First-principles data

| Crystal | Symmetry | Method | 4d-projected electron count per Ag site in the occupied bands | Occupied Ag 4d band centre relative to EF [eV] | 5s-projected electron count per Sn site in the occupied bands | Occupied Sn 5s band centre relative to EF [eV] | 5p-projected electron count per Sn site in the occupied bands | Occupied Sn 5p band centre relative to EF [eV] |
|---|---|---|---|---|---|---|---|---|
| Mg-Ag-Sn compound Mg₂Ag₅Sn | I4/mmm | r²SCAN | 9.9 | -5.24 | 1.7 | -7.73 | 3.5 | -3.64 |